* pyrochlore In2Mn2O7, spins alternating (001) planes: SCAN (remark: doubtful: it includes the strain energy of another functional's geometry) energy relative to the ferromagnetic start 15.37 meV per Mn atom